According to HSE06, of the electrons alone, at long wavelengths, ZnAlSbTe in Pmn2₁, orthorhombic has a birefringence magnitude of 0.010 and a real part of the refractive index of 2.943.
At the r2SCANh, of the electrons alone, at long wavelengths level, Ta3O7F in Cmm2 shows a birefringence magnitude of 0.332 and a real part of the refractive index of 2.168.
According to HSEsol, of the electrons alone, at long wavelengths, NaSmS₂ in R-3m, rhombohedral has a birefringence magnitude of 0.266 and a real part of the refractive index of 2.205.
At the r2SCAN, of the electrons alone, at long wavelengths level, Mg₃Al₃N₅ in R3m, rhombohedral shows a birefringence magnitude of 0.094 and a real part of the refractive index of 2.112.
At the r2SCAN, of the electrons alone, at long wavelengths level, CaBeB₂O₅ in C2, monoclinic shows a birefringence magnitude of 0.105 and a real part of the refractive index of 1.684.
According to r2SCAN, of the electrons alone, at long wavelengths, MgAl₃GeN₅ in C222₁, orthorhombic has a birefringence magnitude of 0.038 and a real part of the refractive index of 2.111.